DFT results

Compound, Space group, System, Theory, Remark, Formation energy with the Fermi level at midgap [eV]
HgPbP14 (mercury lead phosphide), Pnma, "Se replacing P, site 8d at 0.14 0.05 0.14, in the growth that favours it most", r2SCAN with HSE06 band edges, further charges may be stable, 0.76
delafossite CuO2Y, R-3m, "antisite Cu on the Y sublattice, in the growth that favours it most", r2SCAN with HSE06 band edges, further charges may be stable, 0.89
PbAs2O6, P-31m, "Tl on Pb's site, in the growth that favours it most", r2SCAN with HSE06 band edges, -, 0.19
HfS2, P63/mmc, "Sc on Hf's site, in the growth that favours it most", r2SCAN+rVV10 with HSE06 band edges, further charges may be stable, 0.61
Y3ScO6 (yttrium scandium oxide), R-3, "F replacing O, site 18f at 0.03 0.21 0.4, in the growth that favours it most", r2SCAN with HSE06 band edges, -, -1.24
KTP-type KO5PSn, -, "C replacing O, site 4a at 0.11 0.82 0.53, in the growth that favours it most", r2SCAN with HSE06 band edges, -, 4.83
CdZnS2 (cadmium zinc sulfide), P-4m2, "antisite S on the Zn sublattice, in the growth that favours it most", r2SCAN with HSE06 band edges, -, 2.05
diamond cubic Si, Fd-3m, "interstitial Pd, in the growth that favours it most", r2SCAN with HSE06 band edges, further charges may be stable, 1.80
Mg2N3P, Cmc21, "Cu replacing Mg, in the growth that favours it most", r2SCAN with HSE06 band edges, -, 1.40
AgCd2AlTe4 (silver cadmium aluminum telluride), I-42m, "antisite Cd on the Al sublattice, in the growth that favours it most", r2SCAN+rVV10 with HSE06 band edges, -, 0.21
GaAl2N3 (gallium aluminum nitride), Cc, "antisite Ga on the Al sublattice, site 4a at 0 0.25 0.5, in the growth that favours it most", r2SCAN with HSE06 band edges, -, 0.05
HfSe3 (hafnium triselenide), P21/m, "Sb replacing Se, site 2e at 0.61 0.25 0.83, in the growth that favours it most", r2SCAN+rVV10 with HSE06 band edges, -, 2.15
Ag2Ga2Se3Te, C2, "Ag vacancy, in the growth that favours it most", r2SCAN+rVV10 with HSE06 band edges, -, 0.14
CuZn2AlSe4 (copper zinc aluminum selenide), I-42m, "Se vacancy, in the growth that favours it most", r2SCAN with HSE06 band edges, -, 2.87
As7In8P, F-43m, "antisite As on the P sublattice, in the growth that favours it most", r2SCAN+rVV10 with HSE06 band edges, -, -0.05
Dy(IO3)3, P21/c, "interstitial O, in equilibrium with the phases into which the crystal would decompose", r2SCAN with HSE06 band edges, -, 1.71
AsGe2Hg2P3, C2, "C replacing As, in the growth that favours it most", r2SCAN with HSE06 band edges, -, 2.73
AsNbO5, P4/n, "H in an interstitial position, in the growth that favours it most", r2SCAN with HSE06 band edges, -, -0.14
CsLiHgTe2, I-4m2, "Hg vacancy, in the growth that favours it most", r2SCAN+rVV10 with HSE06 band edges, further charges may be stable, 1.07
Tl2TeO3 (thallium(I) tellurite), P21/c, "Cl replacing O, site 4e at 0.11 0.7 0.34, in the growth that favours it most", r2SCAN+rVV10 with HSE06 band edges, further charges may be stable, 1.12
AgZnGaTe3 (silver zinc gallium telluride), Cm, "Sr replacing Ag, in the growth that favours it most", r2SCAN+rVV10 with HSE06 band edges, -, 1.96
Ga4GeSb2Te, I-42m, "Mg replacing Ga, in the growth that favours it most", r2SCAN+rVV10 with HSE06 band edges, -, 1.11
Sr3Ga2P4 (strontium gallium phosphide), C2/c, "antisite P on the Ga sublattice, in the growth that favours it most", r2SCAN with HSE06 band edges, further charges may be stable, 1.24
SrAgP (strontium silver phosphide), P63/mmc, "C replacing P, in the growth that favours it most", r2SCAN with HSE06 band edges, -, 2.88
CuScSb2S5, Cmc21, "N on S's site, site 4a at 0 0.21 0.8, in the growth that favours it most", r2SCAN+rVV10 with HSE06 band edges, -, 2.02
Cu2GeMgTe4, I-42m, "antisite Mg on the Ge sublattice, in the growth that favours it most", r2SCAN+rVV10 with HSE06 band edges, further charges may be stable, 1.21
CsTbZnSe3 (cesium terbium zinc selenide), Cmcm, "F replacing Se, site 8f at 0 0.38 0.56, in the growth that favours it most", r2SCAN+rVV10 with HSE06 band edges, -, 1.16
CdCu2SSe3Sn, Cm, "Al replacing Sn, in the growth that favours it most", r2SCAN with HSE06 band edges, -, 0.79
InGa7N8 (indium gallium nitride), Cm, "Si replacing Ga, site 4b at 0.25 0.25 0.5, in equilibrium with the phases into which the crystal would decompose", r2SCAN with HSE06 band edges, further charges may be stable, -0.43
S5Sc4Se, C2/m, "Sc interstitial, in the growth that favours it most", r2SCAN with HSE06 band edges, "further charges may be stable; Its formation energy is below zero at every Fermi level, so either the crystal takes up this defect in bulk, or a competing phase that would limit it isn't listed", -3.78
Ca3AlN3, P21/c, "Mg on Al's site, in the growth that favours it most", r2SCAN with HSE06 band edges, -, 0.48
Ga3O3(PO4), R3m, "Sn on Ga's site, in the growth that favours it most", r2SCAN with HSE06 band edges, -, 0.03